formula	symmetry	method	remark	result
orthorhombic KRe3O2N4	#38	r2SCAN	-	unit cell volume 285.6 Å³; number of formula units Z 2
hexagonal Hf3AlB8 (hafnium aluminum boride)	#191	PET-OMAD-S (machine-learned potential)	-	volume of the conventional unit cell (Z = 1) 113.6 Å³
orthorhombic Hf3VCN3	#38	LDA	doubtful	unit cell volume 171.1 Å³; number of atoms in the cell 16; volume per atom 10.70 Å³
trigonal GaPbIO6	#149	MACE-MPA-0 (machine-learned potential)	-	cell volume V 131.3 Å³; number of atoms in the cell 9
orthorhombic ErFe2Al10 intermetallic	#63	PBE	-	cell volume (Z = 4) 808.1 Å³
tetragonal AgCuCdSiSe4	#82	HSE06	-	volume of the unit cell 387.4 Å³; number of formula units Z 2
orthorhombic W2IrCu intermetallic	#25	PET-OMat-S (machine-learned potential)	-	unit cell volume (4 atoms) 58.75 Å³
ZnAl2Se4	I-4	PET-OMAD-S+D3(BJ) (machine-learned potential)	-	unit cell volume (14 atoms) 315.2 Å³; volume per atom 22.52 Å³
orthorhombic BiScSe3 (bismuth scandium selenide)	#62	r2SCAN+rVV10	-	unit cell volume 530.0 Å³; number of formula units Z 4
tetragonal NbZr2O6 (niobium zirconium oxide)	#139	PBEsol	-	unit cell volume 190.5 Å³; number of formula units Z 2
rhombohedral bismuth iron oxide (BiFeO3)	#160	r2SCAN	-	unit cell volume (hexagonal axes) 193.1 Å³; number of formula units Z 3; volume per atom 12.87 Å³
ZrAlN2	P-3m1	PET-MAD-S 1.6 (machine-learned potential)	-	cell volume (4 atoms) 41.98 Å³
cubic GaV4S8 (gallium vanadium sulfide)	#216	vdW-DF2	-	unit cell volume (52 atoms) 1002 Å³; volume per atom 19.27 Å³
tetragonal LiLuH4 (lithium lutetium hydride)	#88	r2SCAN	-	unit cell volume 241.0 Å³; number of formula units Z 4
tetragonal ScPt2Ga7 intermetallic	#139	r2SCAN	-	volume of the conventional unit cell 345.8 Å³; number of atoms in the cell 20
SrCuTeO6	P312	r2SCAN	-	cell volume (Z = 1) 122.1 Å³
rhombohedral Mn3Cr3Ge2 (manganese chromium germanide)	#155	PBEsol	-	cell volume (hexagonal axes, 24 atoms) 271.9 Å³
monoclinic CaMg3H4N4	#3	AM05	-	volume of the unit cell 126.0 Å³; number of formula units Z 1; volume per atom 10.50 Å³
wurtzite-kesterite AZTS	-	HSE06	-	unit-cell volume (Z = 2) 373.8 Å³
trigonal SrLa4Ti4O15 (strontium lanthanum titanium oxide)	#158	r2SCAN	-	volume of the conventional unit cell (Z = 2) 589.9 Å³; volume per atom 12.29 Å³
trigonal RuIrTaSe6 (ruthenium iridium tantalum selenide)	#163	r2SCAN+rVV10	-	conventional cell volume (Z = 2) 357.1 Å³; volume per atom 19.84 Å³
trigonal SnSi5 (tin silicide)	#164	PBEsol	-	unit-cell volume 261.1 Å³; number of formula units Z 2
orthorhombic MgSiN2	Pna21	PET-MAD-S 1.6+D3(BJ) (machine-learned potential)	-	volume of the conventional unit cell (16 atoms) 167.7 Å³
orthorhombic lanthanum manganese oxide	-	r2SCAN	-	unit cell volume 240.5 Å³; number of formula units Z 4; volume per atom 12.02 Å³